Calculated properties

With r²SCAN, we obtain for CuPdLa2Ge2 (space group P-6m2, #187) a unit-cell volume (6 atoms) of 136.1 Å³ and a volume per atom of 22.69 Å³.
Calculations on CrBr3 (space group R-3) with optB86b-vdW yield a unit-cell volume (hexagonal axes, Z = 6) of 632.2 Å³.
With GGA-PBEsol, we obtain for HfPd2In (space group Fm-3m) a unit-cell volume (Z = 4) of 274.4 Å³.
Calculations on C13H12MnN8 (space group P-1) with r2SCAN+rVV10 yield a unit-cell volume (68 atoms) of 678.6 Å³.
Calculations on La3CuGeSe7 (space group P63) with r2SCAN+rVV10 yield a unit-cell volume of 612.2 Å³ and a number of formula units Z of 2.
With AM05, we obtain for Pd3Sr2 (space group Immm, #71) a unit-cell volume (Z = 2) of 228.4 Å³.
Calculations on half-Heusler SnPtTi (space group F-43m, #216) with SCAN yield a unit-cell volume (Z = 4) of 232.4 Å³.
Calculations on BrCl (space group Cmcm, #63) with rev-vdW-DF2 yield a unit-cell volume (8 atoms) of 228.6 Å³.
With SevenNet-0 (machine-learned potential), we obtain for SrLi2PH (space group Cmcm, #63) a unit-cell volume of 333.9 Å³ and a number of atoms in the cell of 20.
With r²SCAN, we obtain for BaNi5Sn2 (space group Immm) a unit-cell volume of 278.9 Å³, a number of atoms in the cell of 16 and a volume per atom of 17.43 Å³.
With r²SCAN, we obtain for Nb2MgO6 (space group P-31m, #162) a unit-cell volume of 104.3 Å³ and a number of formula units Z of 1.
With rev-vdW-DF2, we obtain for In4Y (space group P21/m, #11) a unit-cell volume (10 atoms) of 253.5 Å³.
Calculations on WSiO4 (space group Pnc2, #30) with AM05 yield a unit-cell volume of 111.1 Å³, a number of atoms in the cell of 12 and a volume per atom of 9.260 Å³.
With r²SCAN, we obtain for OsBeSi (space group Pnma) a unit-cell volume of 142.8 Å³ and a number of formula units Z of 4.
With HSE, we obtain for MoNi5 (space group Cmmm) a unit-cell volume (Z = 2) of 133.8 Å³ and a volume per atom of 11.15 Å³.
Calculations on Fe11CrY (space group Imm2, #44) with GGA-PBE yield a unit-cell volume (26 atoms) of 331.8 Å³.
With r²SCAN, we obtain for Na7Pr16CuGeRu7O48 (space group P-1, #2) a unit-cell volume (80 atoms) of 1033 Å³.
Calculations on ZrTh2S6 (space group P-62m, #189) with r²SCAN yield a unit-cell volume (Z = 1) of 187.3 Å³ and a volume per atom of 20.81 Å³.
Calculations on Sn3Hf7O20 (space group P2/c, #13) with HSE yield a unit-cell volume of 729.0 Å³ and a number of atoms in the cell of 60.
Calculations on Zr2N2O (space group Pm, #6) with MACE-MPA-0 (machine-learned potential) yield a unit-cell volume (20 atoms) of 231.6 Å³ and a volume per atom of 11.58 Å³.
With r²SCAN, we obtain for CoLaH6 (space group R-3m, #166) a unit-cell volume (hexagonal axes) of 202.3 Å³ and a number of formula units Z of 3.
With vdW-DF-C09, we obtain for InAg3Mg4 (space group P4/mmm, #123) a unit-cell volume (8 atoms) of 150.6 Å³.
Calculations on CuZrSi (space group P63/mmc, #194) with OFR2 yield a unit-cell volume (6 atoms) of 93.33 Å³.
With GGA-PBEsol, we obtain for Al6PtNiRh4 (space group C2/m, #12) a unit-cell volume (Z = 2) of 316.0 Å³ and a volume per atom of 13.17 Å³.